{"formula": "F6 Fe1 Sr1", "sg": "No. 148", "xc": "CHGNet 0.3.0 (machine-learned potential)", "conventional cell volume (hexagonal axes, 24 atoms) [Å³]": 379.9, "volume per atom [Å³]": 15.83}
{"formula": "As3 Bi2 Ni4 P1 Sb2", "sg": "No. 1", "xc": "PET-OMat-S (machine-learned potential)", "volume of the conventional unit cell [Å³]": 224.0, "number of formula units Z": 1, "volume per atom [Å³]": 18.67}
{"formula": "Cd1 Cr1 Hf2", "sg": "No. 123", "xc": "GGA-PBEsol", "volume of the conventional unit cell (4 atoms) [Å³]": 73.32, "volume per atom [Å³]": 18.33}
{"formula": "O10 Ru3 Sr2", "sg": "No. 2", "xc": "r²SCAN", "unit-cell volume [Å³]": 368.7, "number of atoms in the cell": 30, "volume per atom [Å³]": 12.29}
{"formula": "As1 La2 S1", "sg": "No. 123", "xc": "GGA-PBEsol", "conventional cell volume [Å³]": 106.2, "number of atoms in the cell": 4, "volume per atom [Å³]": 26.54}
{"formula": "B2 Fe1 Ni1", "sg": "No. 38", "xc": "MACE-MPA-0 (machine-learned potential)", "volume of the unit cell (Z = 2) [Å³]": 62.62, "volume per atom [Å³]": 7.827}
{"formula": "Ca2 Ga1 O6 Ta1", "sg": "No. 87", "xc": "SevenNet-l3i5 (machine-learned potential)", "cell volume V [Å³]": 238.7, "number of formula units Z": 2}
{"formula": "Ge2 Ni3 Sc2", "sg": "No. 8", "xc": "MACE-MPA-0 (machine-learned potential)", "unit-cell volume (14 atoms) [Å³]": 210.5, "volume per atom [Å³]": 15.04}
{"formula": "Sc3FeRu2Si3", "sg": "Amm2", "xc": "r²SCAN", "unit cell volume [Å³]": 273.2, "number of atoms in the cell": 18}
{"formula": "MgO (magnesia)", "xc": "PBEsol+D3(BJ)", "unit cell volume [Å³]": 74.17, "number of atoms in the cell": 8}
{"formula": "CaB2H8", "sg": "C2", "xc": "r²SCAN", "cell volume (22 atoms) [Å³]": 179.5}
{"formula": "S1 Sb2 Se2", "sg": "No. 62", "xc": "r2SCAN+rVV10", "unit-cell volume [Å³]": 539.4, "number of atoms in the cell": 20}